Computed values

With HSE06 with spin–orbit coupling, we obtain for n-type carriers in ordered Zr$_{0.75}$Ti$_{0.25}$O$_2$ (space group I$\bar{4}$2m) a max. power factor/τ (T = 300 K) of 18 ×10¹⁰ W/(m K² s), a max. power factor/τ (T = 600 K) of 30 ×10¹⁰ W/(m K² s) and a max. power factor/τ (T = 900 K) of 33 ×10¹⁰ W/(m K² s).
With SevenNet-l3i5 (machine-learned potential), we obtain for Ba3CaS4 (space group Cmmm) a Θ$_D$ (elastic) of 250.3 K.
Calculations on Cu$_3$Pd$_{12}$Nb (space group P4/mmm) with r2SCAN yield an average atomic basin volume of niobium from Bader analysis of 12.3 Å3, an average atomic basin volume of palladium from Bader analysis of 15.4 Å3 and an average atomic basin volume of copper from Bader analysis of 11.4 Å3.
With r2SCAN, we obtain for AuFe$_2$ (space group I4/mmm) (remark: the magnetic order is undecided) a net magnetization of 0.00 Bohr magnetons per atom.
With r²SCAN with spin–orbit coupling, we obtain for Sc$_2$PdBaSe$_4$ (space group Cmcm) a VB spin splitting of 0.00 meV, a valence-band spin-splitting coefficient α of 0.00 eV Å, a spin-orbit-induced spin splitting in the conduction band of 0.00 meV and a linear spin-splitting coefficient of the conduction band of 0.00 eV Å.
Calculations on In$_{\mathrm{Ti}}$ in amorphous TiO$_2$ with HSE06 (remark: this method failed its lab check; a learned potential made the glass; the carrier often lies away from the defect) yield a site-to-site standard deviation of the ε(-1/-2) transition level relative to the valence band maximum of 0.10 eV, a site-to-site standard deviation of the ε(-2/-3) transition level relative to the valence band maximum of 0.09 eV and a site-to-site standard deviation of the ε(-1/-3) transition level relative to the valence band maximum of 0.04 eV.
With r2SCAN, we obtain for Nb$_3$HfMg$_4$N$_8$ (space group R$\bar{3}$m) a N(E$_F$) of 0.25 per eV per atom.
Calculations on PuCaKBr$_6$ (space group P$\bar{3}$1c) with r²SCAN+rVV10 yield a d$_{NN}$(Ca–Br) of 2.88 Å, a d$_{NN}$(Pu–Br) of 2.88 Å and a d$_{NN}$(K–Br) of 3.24 Å.
With r2SCAN, we obtain for AgPt$_2$Sc$_4$ (space group R$\bar{3}$m) a bandgap calculated with spin–orbit coupling (SOC) of 0.00 eV.
Calculations on a (10$\bar{1}$0) slab of NiMgSb$_2$ (space group P$\bar{3}$m1) (no spin) with r2SCAN yield a work function φ of 4.38 eV.
Calculations on NiPd$_2$IrSi$_4$ (space group Pm) with r2SCAN yield a ρ of 8.545 g/cm³, a ⟨d$_{NN}$⟩ of 2.373 Å, a unit cell dimension a of 5.447 Å, a lattice parameter b of 3.411 Å, a c lattice constant of 6.025 Å and a cell angle beta (conventional cell) of 90.00 degrees.
Calculations on Y in dilute solid solution in Cu3Au-type Pt$_3$Ti with r2SCAN (remark: it replaces Ti; with a chemical potential of -3.2 eV for the replaced atom) yield a solution energy relative to the elemental solute of -3.88 eV.
Calculations on Ag5Mn4Ga5CrTe15 (space group Cm) with r2SCAN (remark: the magnetic order is undecided) yield a net magnetization of 0.13 Bohr magnetons per atom.
With r²SCAN with spin–orbit coupling, we obtain for LaBaAs$_2$S$_6$ (space group P2$_1$/c) a VB spin splitting of 0.00 meV, a valence-band spin-splitting coefficient α of 0.00 eV Å, a spin-orbit-induced spin splitting in the conduction band of 0.00 meV and a linear spin-splitting coefficient of the conduction band of 0.00 eV Å.
With r2SCAN, we obtain for AlScGe2O7 (space group C2) a frequency of the lowest Γ-point optical mode (negative values denote imaginary frequencies) of 46.84 cm⁻¹, an ε$_∞$ (isotropic average) of 3.476 and a static refractive index n(0) averaged over directions of 1.864.
With r2SCAN, we obtain for PtPd$_2$Si (space group Fmmm) a d$_{NN}$(Pt–Si) of 2.39 Å and a d$_{NN}$(Pd–Si) of 2.41 Å.
Calculations on valence-band holes in monoclinic As$_2$Te$_3$ with HSE06 with spin–orbit coupling yield a Seebeck coefficient S at T = 300 K and doping concentration 1e+18 cm⁻³ of 430 μV/K, a Seebeck coefficient S at T = 300 K and doping concentration 1e+19 cm⁻³ of 236 μV/K, a Seebeck coefficient S at T = 300 K and doping concentration 1e+20 cm⁻³ of 95 μV/K and a Seebeck coefficient S at T = 300 K and doping concentration 1e+21 cm⁻³ of 44 μV/K.
With r²SCAN+rVV10, we obtain for C2H8Co3O10S2 (space group P21/c) an elastic modulus c$_{46}$ of -2.3 GPa.
Calculations on Hg$_2$Ag$_2$CsF$_7$ (space group I4/mmm) with r2SCAN yield a color coordinate L* of 37, a CIELAB a* of 1, a colour coordinate b* of -2 and a C* value in CIELAB color space of 2.
With r2SCAN, we obtain for Au$_8$AgGe$_2$ (space group C2/m) a R at λ = 450 nm of 60 %, a R at λ = 550 nm of 68 %, a R at λ = 633 nm of 73 % and a R at λ = 650 nm of 74 %.
With r2SCAN, we obtain for Pt$_5$Pd$_5$Mg$_2$ (space group C2/m) a d$_{NN}$(Mg–Pd) of 2.70 Å, a d$_{NN}$(Mg–Pt) of 2.70 Å, a d$_{NN}$(Pd–Pt) of 2.73 Å and a distance between nearest palladium atoms of 2.76 Å.
With r2SCAN, we obtain for CuCaO$_2$ (space group Cmcm) an E$_{hull}$ of 19 meV per atom, an E$_{coh}$ of 4.91 eV per atom and a ρ of 4.52 g/cm³.
With r²SCAN+rVV10, we obtain for CeSI (space group Pbca) a net magnetization of 0.33 Bohr magnetons per atom.
Calculations on WS$_2$ (space group P31m) with r2SCAN yield an electronic contribution to the dielectric constant from r2SCAN of 17.97. Experiment gives WS2 (3R, R3m) an electronic permittivity of 19 (in the basal plane, 298 K, derived from reflectance at 0.83 um).
Calculations on Ba$_{10}$N$_5$Cl$_4$F (space group R$\bar{3}$m) with r²SCAN with spin–orbit coupling yield an electronic band gap at the r2SCAN+SOC level of 1.16 eV.
With r²SCAN+rVV10, we obtain for Ag8Hg3PdSn4Se16 (space group Cm) a maximum local moment m$_{max}$ of 0.67 μB, a magnetization of 0.00 T and an E(lowest non-FM order) − E(FM) of -5 meV per magnetic atom.
Calculations on In2Ga4O9 (space group P-3c1) with r2SCAN yield an elastic modulus c$_{11}$ of 364 GPa, an elastic modulus c$_{12}$ of 178 GPa, an elastic modulus c$_{13}$ of 128 GPa, an elastic modulus c$_{33}$ of 316 GPa, an elastic modulus c$_{44}$ of 70.4 GPa and an elastic modulus c$_{14}$ of 18.4 GPa.
Calculations on CoTi$_2$ (space group I4/mmm) (at 8 GPa) with r2SCAN yield a net magnetization of 0.18 Bohr magnetons per atom.
Calculations on C$_{13}$H$_8$Cl$_2$N$_6$O$_2$ (space group P$\bar{1}$) with r²SCAN+rVV10 yield a formation energy per atom of 0.02 eV per atom.
With r2SCAN, we obtain for Sr4Ce3PuN8 (space group R-3m) an E$_{hull}$ of 7 meV per atom, an E$_{coh}$ of 5.17 eV per atom, a ρ of 6.88 g/cm³ and an energy of formation including the spin-orbit interaction of -1.387 eV per atom.
With r2SCAN, we obtain for AmPbBa$_2$O$_6$ (space group P$\bar{1}$) an EFG V$_{zz}$ (Ba) of -8.42 ×10²¹ V/m², a (V$_{xx}$ − V$_{yy}$)/V$_{zz}$ at the Ba site of 0.02, a magnitude of C$_Q$(Ba) of 48.1 MHz, a highest NQR transition frequency for Ba of 24.0 MHz, an EFG V$_{zz}$ (Pb) of -12.7 ×10²¹ V/m² and a (V$_{xx}$ − V$_{yy}$)/V$_{zz}$ at the Pb site of 0.02.
With a learned potential, on a structure that the potential relaxed and DFT didn't, we obtain for Ru$_7$Si$_8$ (space group R3) an equilibrium volume V$_0$ from ML force field relaxation only (no DFT relaxation) of 13.29 A^3/atom, a MLIP formation energy (MLIP-relaxed structure, no DFT relaxation) of -0.569 eV per atom and a ML-potential decomposition energy (negative if stable, structure relaxed by the potential and not by DFT) of 76 meV per atom.